DFT results

[DFT (r2SCAN)] KBi2CuS4 (130) [Cmc2_1], top layer Cu, then K: average surface stress (fxx + fyy)/2 (positive in tension) = -0.2 N/m
[r2SCAN+rVV10] HgCdTeSe (11-20) [R3m], top layer HgCdTeSe, then HgCdTeSe: average surface stress (fxx + fyy)/2 (positive in tension) = 0.4 N/m
[DFT (r2SCAN)] Ca4Mg3Ag (104) [P4/mmm], top layer Ca4Mg3Ag, then Ca4Mg3Ag: average surface stress (fxx + fyy)/2 (positive in tension) = 0.1 N/m
[r2SCAN+rVV10] Bi4InS7 [Cm], (010) surface, ending in Bi4InS7 over Bi4InS7: average surface stress (fxx + fyy)/2 (positive in tension) = 0.8 N/m
[r2SCAN+rVV10] Cs3Nb2Cl9 (10-10) [P6_3/mmc], top layer half a layer of CsCl, then 2 Cl, CsNb, Cl, 2 Cl, Cl, CsNb, 2 Cl and CsCl: average surface stress (fxx + fyy)/2 (positive in tension) = 0.0 N/m
[DFT (r2SCAN)] Nb2VC2 (20-1) [C2/m], top layer Nb, then NbC2: average surface stress (fxx + fyy)/2 (positive in tension) = 3.6 N/m
[r2SCAN+rVV10] Cs3Y2Br9 (10-11) [R-3c], top layer Br (out of CsBr2), then Br, CsBr (out of CsBr2) and Y: average surface stress (fxx + fyy)/2 (positive in tension) = 0.1 N/m
[DFT (r2SCAN)] Sc3Fe2Si3 [Cmcm], (100) surface, ending in Sc3Fe2Si3 over Sc3Fe2Si3: average surface stress (fxx + fyy)/2 (positive in tension) = 0.8 N/m
[r2SCAN+rVV10] wurtzite CdSe [P63mc], (21-30) surface, ending in CdSe over CdSe: average surface stress (fxx + fyy)/2 (positive in tension) = 0.2 N/m
[DFT (r2SCAN)] Ta5N6 [P63/mcm], (10-10) surface, ending in half a plane of TaN2 over Ta2N2: average surface stress (fxx + fyy)/2 (positive in tension) = 1.0 N/m
[DFT (r2SCAN)] bismuth oxysulphide (110) [Pnnm], top layer Bi, then O: average surface stress (fxx + fyy)/2 (positive in tension) = 0.6 N/m
[DFT (r2SCAN)] HfVP [Pnma], (100) surface, ending in P over V: average surface stress (fxx + fyy)/2 (positive in tension) = 2.3 N/m
[DFT (r2SCAN)] Ni5O4(AsO4)2 (110) [C2/m], top layer half a layer of Ni, then O: average surface stress (fxx + fyy)/2 (positive in tension) = 0.0 N/m
[r2SCAN+U] RbMnP2O7 [P21/c], (001) surface, ending in half a plane of O over O, Rb, P, PO, O, Mn2O6, O, PO, P, Rb, O and 2 O: average surface stress (fxx + fyy)/2 (positive in tension) = 0.5 N/m
[r2SCAN+rVV10] C6H16Ag2Cl4N2 (100) [P2_1/c], top layer Ag, then Cl: average surface stress (fxx + fyy)/2 (positive in tension) = 0.0 N/m
[DFT (r2SCAN)] BaGdCo2O5 (101) [P4/mmm], top layer half a layer of Ba, then O: average surface stress (fxx + fyy)/2 (positive in tension) = 2.2 N/m